Calculated properties

Ba3MoO6 (No. 12), (11-1) face, terminated by O over BaMoO2 and, on the other side, terminated by O over Ba; r2SCAN; average surface formation energy: 0.57 J/m2; average isotropic surface stress (positive = tensile): 0.4 N/m
Ti5C4N (R-3m), (10-11) surface, ending in half a plane of Ti over N and, on the other side, ending in half a plane of Ti over C, Ti, C, Ti, C, Ti and C; r2SCAN; average surface formation energy: 3.76 J/m2; average isotropic surface stress (positive = tensile): -0.6 N/m
TiTa5C4 (No. 12), (001) face, terminated by Ta over Ta and C and, on the other side, terminated by Ta over C and Ta; r2SCAN; average surface formation energy: 3.26 J/m2; average isotropic surface stress (positive = tensile): 1.8 N/m
Fe6GaAl (P4/mmm), (001) surface, ending in FeGa over 2 Fe and, on the other side, ending in 2 Fe over FeAl; r2SCAN; average surface formation energy: 2.21 J/m2; average isotropic surface stress (positive = tensile): 2.2 N/m
Y2Cu2In (No. 127), (110) face, terminated by Y over 2 In and, on the other side, terminated by Cu over Y2Cu2; r2SCAN; average surface formation energy: 1.33 J/m2; average isotropic surface stress (positive = tensile): 1.0 N/m
Ti5N2 (No. 15), (100) face, terminated by Ti over Ti and N and, on the other side, terminated by Ti over N; r2SCAN; average surface formation energy: 2.39 J/m2; average isotropic surface stress (positive = tensile): 1.2 N/m
CaLaMgZn (No. 99), (100) face, terminated by CaLa over MgZn and, on the other side, terminated by MgZn over CaLa; r2SCAN; average surface formation energy: 0.88 J/m2; average isotropic surface stress (positive = tensile): 0.7 N/m
CaZrRuO6 (No. 163), (0001) face, terminated by Ca over 3 O and, on the other side, terminated by 3 O over ZrRu; r2SCAN; average surface formation energy: 0.68 J/m2; average isotropic surface stress (positive = tensile): -2.0 N/m
Cu3Au-type MnNi3, (110) face, terminated by MnNi over 2 Ni and, on the other side, terminated by 2 Ni over MnNi; r2SCAN; average surface formation energy: 2.45 J/m2; average isotropic surface stress (positive = tensile): 1.5 N/m
ErPt2Si2 (I4/mmm), (101) surface, ending in Er over Pt and, on the other side, ending in Pt over Si; r2SCAN; average surface formation energy: 1.44 J/m2; average isotropic surface stress (positive = tensile): 1.2 N/m
Eu2CdAs2 (No. 36), (001) face, terminated by a half-occupied layer of Eu over Eu and As and, on the other side, terminated by a half-occupied layer of Eu over Cd; r2SCAN+rVV10; average surface formation energy: 0.88 J/m2; average isotropic surface stress (positive = tensile): 0.2 N/m
CaNi2Si (No. 194), (0001) face, terminated by Ca over Ni and, on the other side, terminated by Ni over Si; r2SCAN; average surface formation energy: 1.20 J/m2; average isotropic surface stress (positive = tensile): 0.5 N/m
CaLaSn (I4/mmm), (101) surface, ending in Ca over La and, on the other side, ending in La over Sn; r2SCAN; average surface formation energy: 0.92 J/m2; average isotropic surface stress (positive = tensile): 0.5 N/m
CaAu5Zn (No. 119), (110) face, terminated by CaAu2 over Au and, on the other side, terminated by Au over AuZn; r2SCAN; average surface formation energy: 0.79 J/m2; average isotropic surface stress (positive = tensile): 1.9 N/m
Nb9Ni4Ge (No. 140), (101) face, terminated by a half-occupied layer of Nb over Ni, Nb, Nb, NbGe, Nb, Nb, Ni, 2 Nb, 2 Ni, 2 Nb, Ni, Nb, Nb, NbGe, Nb, Nb, Ni, 2 Nb and 2 Ni and, on the other side, terminated by a half-occupied layer of Nb over 2 Ni, 2 Nb, Ni, Nb, Nb, NbGe, Nb, Nb, Ni, 2 Nb, 2 Ni, 2 Nb and Ni; r2SCAN; average surface formation energy: 2.52 J/m2; average isotropic surface stress (positive = tensile): 2.3 N/m
B2 IrGa, (111) face, terminated by Ga over Ir and, on the other side, terminated by Ir over Ga; r2SCAN; average surface formation energy: 1.62 J/m2; average isotropic surface stress (positive = tensile): 3.8 N/m
In2SbAs (No. 115), (100) face, terminated by InSb over InAs and, on the other side, terminated by InAs over InSb; r2SCAN+rVV10; average surface formation energy: 0.59 J/m2; average isotropic surface stress (positive = tensile): 0.4 N/m
Bi2Ru2O7 pyrochlore, (100) face, terminated by Bi (out of Bi2Ru2) over 3 O (out of 5 O) and O and, on the other side, terminated by 2 O (out of 5 O) over O, BiRu2 (out of Bi2Ru2) and O; r2SCAN; average surface formation energy: 1.22 J/m2; average isotropic surface stress (positive = tensile): 0.2 N/m
Hg2TeS (No. 115), (001) face, terminated by a half-occupied layer of Hg over S and, on the other side, terminated by a half-occupied layer of Hg over Te; r2SCAN+rVV10; average surface formation energy: 0.24 J/m2; average isotropic surface stress (positive = tensile): 0.2 N/m
černýite (Cu2CdSnS4), (110) face, terminated by CdSnS2 over Cu2S2 and, on the other side, terminated by Cu2S2 over CdSnS2; r2SCAN; average surface formation energy: 0.53 J/m2; average isotropic surface stress (positive = tensile): 0.5 N/m
Ca6Ag16N (No. 229), (110) face, terminated by Ca2Ag4N over 2 Ca and, on the other side, terminated by 2 Ca over Ag; r2SCAN; average surface formation energy: 0.85 J/m2; average isotropic surface stress (positive = tensile): 0.6 N/m
BaPd3Sn2 (No. 183), (11-21) face, terminated by Pd2Sn2 over Ba and, on the other side, terminated by Pd over Ba; r2SCAN; average surface formation energy: 0.71 J/m2; average isotropic surface stress (positive = tensile): 2.0 N/m
SrZn2Ge2 (I4/mmm), (101) surface, ending in Zn over Ge and, on the other side, ending in Sr over Zn; r2SCAN; average surface formation energy: 0.89 J/m2; average isotropic surface stress (positive = tensile): 1.3 N/m
BaSrTi2O6 (P4/mmm), (100) surface, ending in BaSrO2 over Ti2O4 and, on the other side, ending in Ti2O4 over BaSrO2; r2SCAN; average surface formation energy: 1.18 J/m2; occupied surface-state level above the bulk VBM: 1.17 eV; average isotropic surface stress (positive = tensile): 2.2 N/m
NaPt3B (No. 191), (10-11) face, terminated by Na over 3 Pt and, on the other side, terminated by 3 Pt over B; r2SCAN; average surface formation energy: 1.66 J/m2; average isotropic surface stress (positive = tensile): 1.6 N/m
AgTiO(AsO4) (No. 15), (11-1) face, terminated by Ag over O and, on the other side, terminated by O over Ti; r2SCAN; average surface formation energy: 0.72 J/m2; occupied surface-state level above the bulk VBM: 0.52 eV; average isotropic surface stress (positive = tensile): 0.5 N/m
Pd3CuAl4 (R3), (01-12) surface, ending in Pd (out of PdAl) over Al, Al, PdAl and Pd and, on the other side, ending in Al (out of PdAl) over Cu; r2SCAN; average surface formation energy: 1.79 J/m2; average isotropic surface stress (positive = tensile): 1.2 N/m
Mg2CdO3 (Cc), (33-1) surface, ending in O over Mg2CdO; r2SCAN; average surface formation energy: 1.32 J/m2; occupied surface-state level above the bulk VBM: 0.33 eV; average isotropic surface stress (positive = tensile): -0.8 N/m
Sr4RhO6 (No. 167), (02-21) face, terminated by O over O, Sr2O (out of Sr2O2) and O and, on the other side, terminated by O (out of Sr2O2) over Sr2Rh; r2SCAN; average surface formation energy: 1.24 J/m2; average isotropic surface stress (positive = tensile): 0.5 N/m
Li3Al2 (No. 166), (0001) face, terminated by Li over Al and, on the other side, terminated by Li over Li and Al; r2SCAN; average surface formation energy: 0.67 J/m2; average isotropic surface stress (positive = tensile): 0.3 N/m
wurtzite InBi, (10-11) face, terminated by a half-occupied layer of In over In and Bi and, on the other side, terminated by a half-occupied layer of In over Bi; r2SCAN+rVV10; average surface formation energy: 0.50 J/m2; average isotropic surface stress (positive = tensile): 0.7 N/m
Y3Mg5 (Cmmm), (001) surface, ending in Y2Mg2 over YMg3 and, on the other side, ending in YMg3 over Y2Mg2; r2SCAN; average surface formation energy: 0.99 J/m2; average isotropic surface stress (positive = tensile): 0.3 N/m